DFT results

| Formula | Symmetry | Case | Method | OH adsorption energy (r2SCAN) [eV] | OOH adsorption energy (r2SCAN) [eV] | r2SCAN adsorption energy difference (OH minus OOH) [eV] |
|---|---|---|---|---|---|---|
| Cu4MnTe4 | I-42m, tetragonal | (112)-oriented surface | r2SCAN meta-GGA | 0.74 | 4.04 | -3.305 |